First-principles data

When Pb3SeS2 in C2/c is calculated with r2SCAN+rVV10, the computed least direct gap with spin-orbit coupling is 0.08 eV.